Simulation summary

compound; space group; case; functional; remark; result
MgScSi; I4/mmm; -; r2SCAN; -; "CIELAB lightness 76; a* -2; CIELAB b* 4; chroma C* 5"
NbAu2(10-10)/calcium telluride (100) junction; -; -; r2SCAN+rVV10; this method failed a lab check: work of separation; work of separation (WoS) 1.87 J m-2
PdNiSb; F-43m; on the lattice of AuNiSb; PBEsol; -; "density of states N(E) averaged over approximately E_F ± 0.2 eV 0.710 states/eV per atom; mean Fermi velocity ⟨v_F⟩ 6.086 10⁵ m/s; highest spin moment of any atom 0.000 μ_B; intraband plasma frequency ω_p (isotropic average) 6.399 eV; directionally averaged resistivity–mean free path product 7.674 10⁻¹⁶ Ω m²"
BCePt2; P6222; -; r2SCAN; -; "CIELAB lightness 73; a* 2; CIELAB b* 2; chroma C* 3"
thortveitite-type Cr2O7P2; -; -; r2SCAN+U; -; "shortest P–O distance 1.51 Å; shortest Cr–O distance 2.01 Å"
BaGe2La; Cmcm; -; r2SCAN; -; magnetic moment 0.00 μB per atom
Ag2BaP2Sr; P-3m1; -; r2SCAN+rVV10 shifted to the HSE06 gap; -; "n_o(589 nm) 4.26; n (E ∥ c, λ = 589 nm) 3.88"
Al5Ga6; C2/m; -; r2SCAN; -; V/N 17.5 Å3/atom